First-principles data

We ran optB86b-vdW on Pb4FeRuTa2O12 (I4/mmm, #139) (remark: another spin order may be lower) and found that its magnetic moment is 6.00 μB per formula unit.